Simulation summary

Formula & Symmetry & Method & Optical absorption per unit volume of a small spherical particle in water between 400 and 700 nm [μm²/μm³] & Optical absorption per unit volume of a small spherical particle in water between 700 and 1350 nm [μm²/μm³] \\
\hline
orthorhombic InZnY₄O & Cmcm & r²SCAN & 24 & 5.5 \\
tetragonal Mo₃Ta₂ & P4/mmm & r²SCAN & 12 & 4.2 \\
Ba5CaMg6 & Immm & r²SCAN & 29 & 10 \\
Au2InAlSe4 & I-4 & r²SCAN+rVV10 & 8.5 & 2.1 \\
trigonal V₂RhSrO₈ & P3̄m1 & r²SCAN & 3.9 & 2.6 \\
monoclinic SnGaPd₆Ba₂ & C2/m & r²SCAN & 19 & 6.7 \\
tetragonal CuNi₃Y₂Ge₄ & P4̄m2 & r²SCAN & 20 & 6.9 \\
orthorhombic BiSc₆P₄ & Cmcm & r²SCAN & 13 & 6.7 \\
orthorhombic In₄NiYb & Cmcm & r²SCAN & 13 & 4.0 \\
tetragonal ZnRuZr₆ & I4/mmm & r²SCAN & 14 & 3.9 \\
hexagonal Cu₄Ni₂Hf₃ & P6̄2m & r²SCAN & 15 & 5.6 \\
monoclinic Zn₂Cu₃ & C2/m & r²SCAN & 25 & 0.59 \\